Calculated properties

r2SCAN and r2SCAN+rVV10 predicts that KS3 (potassium sulfide) in P21/c, No. 14 has an electronic permittivity of 4.15, an ionic permittivity of 2.34, a refractive index of 2.04, a birefringence of 0.282, a reflectance below the gap of 0.116 and an electronic polarisability of 13.0 Å³ per formula unit. r²SCAN predicts that Sc5CoPd4 intermetallic in P4/mmm, No. 123 has a width of hyperbolic range of 0.00 eV and a mean interband ε2 from 800 to 2500 nm of 19. r²SCAN predicts that CaMg3Ag4 intermetallic in P4/mmm, No. 123 has a unscreened plasma energy of free electrons of 7.01 eV, a lowest plasmon of 8.01 eV, a plasmonic quality −ε1/ε2 at 633 nm of 2.3, a sunlight absorbed by an opaque piece of 15 %, a daylight through a 10 nm film of 36 % and a width of hyperbolic range of 0.00 eV. r²SCAN gives Mg2HfSnN4 in P2/m a computed least direct gap slope with log volume of -7.56 eV and a hydrostatic bulk modulus of 184 GPa. r2SCAN+rVV10 gives Vac_B⁰ in ScRhNi2B (scandium rhodium nickel boride) in P4/mmm, No. 123 (30-atom host supercell, chemical potentials taken from the elemental phases) (remark: doubtful: it includes the strain energy of another functional's geometry) a formation energy of -0.62 eV. r2SCAN+rVV10 gives KP (potassium monophosphide) in P212121, No. 19 (temperature: 300 K) a cubic forces at classical thermal displacements percent of harmonic of 26, a four phonon percent of heat carrying phonons scattering of 8 and a tunnelling percent of conductivity of 16. r²SCAN gives Mg2BiN in R-3m a plasma frequency of 6.18 eV, a rms Fermi velocity of 16.7 ×10⁵ m/s, a resistivity times mean free path of 21.6 ×10⁻¹⁶ Ω m², a lowest plasma frequency of 0.38 eV, a highest plasma frequency of 7.57 eV and a resistivity times mean free path along best axis of 14.4 ×10⁻¹⁶ Ω m². GGA-PBEsol gives LiScRhP in F-43m a hole mass (harmonic mean over directions) of 0.361 m_e, a shear modulus (Hill average) of 57.57 GPa, a Young's modulus (Hill average) of 151.5 GPa, an elastic constant C11 of 181.5 GPa and an elastic constant C12 of 114.5 GPa.